DFT results

formula & space group & method & result \\
\hline
yttrium rhodium arsenide (Y2RhAs2) & P6_3/mmc, no. 194 & r²SCAN & average Bader volume per Y atom 15.6 Å³; average Bader volume per Rh atom 21.2 Å³; average Bader volume per As atom 28.6 Å³ \\
lead zirconium titanium oxide (Pb3Zr2TiO9) & P3m1, no. 156 & r²SCAN & average Bader volume per Pb atom 20.8 Å³; average Bader volume per Zr atom 10.0 Å³; average Bader volume per Ti atom 7.0 Å³; average Bader volume per O atom 13.3 Å³ \\
potassium sodium chromium oxide (K2NaCrO4) & I-4, no. 82 & r2SCAN+U & average Bader volume per K atom 20.0 Å³; average Bader volume per Na atom 8.9 Å³; average Bader volume per Cr atom 7.8 Å³; average Bader volume per O atom 18.5 Å³ \\
Nb5Rh4Au intermetallic & P4/mmm, no. 123 & r²SCAN & average Bader volume per Nb atom 13.8 Å³; average Bader volume per Rh atom 17.6 Å³; average Bader volume per Au atom 20.2 Å³ \\
C4N5S3 & P-1, no. 2 & r2SCAN+rVV10 & average Bader volume per C atom 6.9 Å³; average Bader volume per N atom 15.1 Å³; average Bader volume per S atom 19.4 Å³ \\
PdPaBr6 & C2/m & r2SCAN+rVV10 & average Bader volume per Pd atom 19.7 Å³; average Bader volume per Pa atom 18.9 Å³; average Bader volume per Br atom 34.9 Å³ \\
KPtPaSe3 & Cmcm & r2SCAN+rVV10 & average Bader volume per K atom 20.2 Å³; average Bader volume per Pt atom 22.7 Å³; average Bader volume per Pa atom 19.4 Å³; average Bader volume per Se atom 29.9 Å³ \\
rubidium rhenium selenide (Rb2Re3Se6) & C2/c, no. 15 & r2SCAN+rVV10 & average Bader volume per Rb atom 26.5 Å³; average Bader volume per Re atom 14.4 Å³; average Bader volume per Se atom 30.0 Å³ \\
K(NH3)2I & C2/c & r2SCAN+rVV10 & average Bader volume per K atom 20.4 Å³; average Bader volume per N atom 18.9 Å³; average Bader volume per H atom 4.4 Å³; average Bader volume per I atom 55.4 Å³ \\
Rb2Cr2O7 (rubidium bichromate) & C2/c, no. 15 & r²SCAN & average Bader volume per Rb atom 25.8 Å³; average Bader volume per Cr atom 7.4 Å³; average Bader volume per O atom 18.3 Å³ \\
Sr3Pt7Ag2 & R-3m & r²SCAN & average Bader volume per Sr atom 17.1 Å³; average Bader volume per Pt atom 21.5 Å³; average Bader volume per Ag atom 17.6 Å³ \\
sodium silver magnesium fluoride (Na2AgMgF6) & P2_1/c, no. 14 & r²SCAN & average Bader volume per Na atom 8.2 Å³; average Bader volume per Ag atom 15.4 Å³; average Bader volume per Mg atom 4.5 Å³; average Bader volume per F atom 14.8 Å³ \\
Sc5Pd2Al4 intermetallic & Pbam, no. 55 & r²SCAN & average Bader volume per Sc atom 11.9 Å³; average Bader volume per Pd atom 25.8 Å³; average Bader volume per Al atom 24.0 Å³ \\
Ti2SiAs3 & P-4m2, no. 115 & r²SCAN & average Bader volume per Ti atom 10.0 Å³; average Bader volume per Si atom 15.1 Å³; average Bader volume per As atom 20.6 Å³ \\
sodium cerium silver selenide (Na3Ce2AgSe6) & C2/m, no. 12 & r2SCAN+rVV10 & average Bader volume per Na atom 9.5 Å³; average Bader volume per Ag atom 20.6 Å³; average Bader volume per Ce atom 19.3 Å³; average Bader volume per Se atom 36.0 Å³ \\
Ni3PtCu intermetallic & C2/m, no. 12 & r²SCAN & average Bader volume per Ni atom 10.6 Å³; average Bader volume per Pt atom 16.6 Å³; average Bader volume per Cu atom 10.8 Å³ \\
strontium rhodium protactinium oxide (Sr2RhPaO6) & Fm-3m, no. 225 & r²SCAN & average Bader volume per Sr atom 17.6 Å³; average Bader volume per Rh atom 11.3 Å³; average Bader volume per Pa atom 14.7 Å³; average Bader volume per O atom 13.6 Å³ \\
VGaAl2 intermetallic & I4/mmm, no. 139 & r²SCAN & average Bader volume per V atom 13.4 Å³; average Bader volume per Ga atom 17.6 Å³; average Bader volume per Al atom 13.3 Å³ \\
BaScBi3 intermetallic & Pbcm, no. 57 & r2SCAN+rVV10 & average Bader volume per Ba atom 29.7 Å³; average Bader volume per Sc atom 12.9 Å³; average Bader volume per Bi atom 41.8 Å³ \\
cesium neptunium iodide (CsNpI6) & R-3m, no. 166 & r2SCAN+U & average Bader volume per Cs atom 43.1 Å³; average Bader volume per Np atom 21.1 Å³; average Bader volume per I atom 53.9 Å³ \\
barium copper fluoride (Ba3Cu2F12) & Pnnm, no. 58 & r²SCAN & average Bader volume per Ba atom 23.2 Å³; average Bader volume per Cu atom 6.9 Å³; average Bader volume per F atom 13.4 Å³ \\
Mo2O3(PO4)2 & Pnma & r²SCAN & average Bader volume per Mo atom 8.8 Å³; average Bader volume per P atom 2.7 Å³; average Bader volume per O atom 15.9 Å³ \\
Ba2PtGa3 intermetallic & Pmm2, no. 25 & r²SCAN & average Bader volume per Ba atom 28.5 Å³; average Bader volume per Pt atom 32.0 Å³; average Bader volume per Ga atom 25.7 Å³ \\
LiTiO(AsO4) & Pnma & r²SCAN & average Bader volume per Li atom 3.1 Å³; average Bader volume per Ti atom 7.1 Å³; average Bader volume per As atom 7.5 Å³; average Bader volume per O atom 14.9 Å³ \\